Computed values

With PBE, we obtain for Y4Fe13B4 (Cmmm) (remark: another spin order may be lower) a total magnetic moment of 25.24 μB per formula unit.